Sr2GeO2Se2 (C2/m, #12) was studied in LDA, where its harmonic mean of the directional hole effective masses equals 0.806 m_e.
Within MS-PBEl, BeCd3SeTe3 (Pmm2, #25) is found to have a harmonic mean of the directional hole effective masses of 0.220 m_e.
Within SG4, Li5HF4 (R-3m) (+3% biaxial strain in the (0001) plane) is found to have a harmonic mean of the directional hole effective masses of 1.550 m_e, an E(ε) − E(0) of 5.345 meV atom⁻¹ and an average of the two in-plane principal stresses (tension taken as positive) of 4.130 GPa.
Sc3Al2Ga2N7 (R3m, #160) was studied in PBEsol, where its harmonic mean of the directional hole effective masses equals 0.664 m_e.
Ga2Al2As3Sb (Fmm2, #42) was studied in HLE16, where its harmonic mean of the directional hole effective masses equals 0.174 m_e.
Within PBEsol, HfSn3O8 (P2, #3) (P = 12 GPa) (remark: doubtful) is found to have a harmonic mean of the directional hole effective masses of 2.191 m_e.
Within rev-vdW-DF2, N (C2/m) (at 2 GPa) (remark: doubtful) is found to have a harmonic mean of the directional hole effective masses of 3.895 m_e.
YBr2Cl (P1, #1) was studied in r²SCAN, where its harmonic mean of the directional hole effective masses equals 1.336 m_e.
Within GLLB-SC, Pb5HgS6 (P-3m1) is found to have a harmonic mean of the directional hole effective masses of 0.302 m_e.
PbZn7O8 (P3m1, #156) was studied in PBEsol, where its harmonic mean of the directional hole effective masses equals 2.317 m_e.
In4GaSb5 (I-4, #82) was studied in mTASK, where its harmonic mean of the directional hole effective masses equals 0.045 m_e.
Within MS2, KNaTeBr6 (P312, #149) (remark: doubtful) is found to have a harmonic mean of the directional hole effective masses of 3.519 m_e.
Within HSE06+D3(BJ), VBrCl (P3m1, #156) (remark: not the ground state) is found to have a harmonic mean of the directional hole effective masses of 2.685 m_e, a shear modulus (VRH average) of 16.89 GPa, a VRH Young's modulus of 42.58 GPa, an elastic tensor component C11 of 81.85 GPa, an elastic tensor component C12 of 20.82 GPa and an elastic tensor component C13 of 13.69 GPa.
Within GLLB-SC, ZnTe (F-43m) (+1.12% shear strain between [110] and [001]) is found to have a harmonic mean of the directional hole effective masses of 0.205 m_e. When unstrained ZnTe (zincblende, F-43m) is measured, the hole mass is 0.65 m_e (300 K).
CuZnHgBS4 (I-4, #82) (using the CuZnHgBSe4 cell parameters) was studied in r²SCAN, where its harmonic mean of the directional hole effective masses equals 0.385 m_e.
HfSn3S7Se (R3m, #160) was studied in PBEsol (remark: doubtful: two programs disagree under PBEsol), where its harmonic mean of the directional hole effective masses equals 0.975 m_e.
Sr4SiGe3F4 (Pm, #6) was studied in LDA, where its harmonic mean of the directional hole effective masses equals 0.959 m_e.
sodium orthotantalate (Na3TaO4) (I-42m, #121) was studied in r²SCAN (remark: doubtful), where its harmonic mean of the directional hole effective masses equals 6.670 m_e.
InAl2B2Sb4P (Imm2, #44) was studied in r²SCAN, where its harmonic mean of the directional hole effective masses equals 0.175 m_e.
Cd2Mg3S3Se2 (Imm2, #44) ((010) plane strained biaxially by -0.8%) was studied in PBEsol, where its harmonic mean of the directional hole effective masses equals 0.465 m_e, its E(ε) − E(0) equals 0.889 meV atom⁻¹ and its average of the two in-plane principal stresses (tension taken as positive) equals -0.644 GPa.
Within v2-sregTM, TiZrO4 (C2/m) (-1.5% uniaxial strain along [001]) is found to have a harmonic mean of the directional hole effective masses of 2.833 m_e.
Within PBEsol, La4PtO8 (Cmmm, #65) (using the La4NiO8 cell parameters) is found to have a harmonic mean of the directional hole effective masses of 3.993 m_e.
CaK2Se2 (P-3m1) was studied in MS0, where its harmonic mean of the directional hole effective masses equals 2.633 m_e.
CHI3 (P6_3, #173) (P = 8 GPa) was studied in r²SCAN+D3(BJ) (remark: doubtful), where its harmonic mean of the directional hole effective masses equals 0.476 m_e.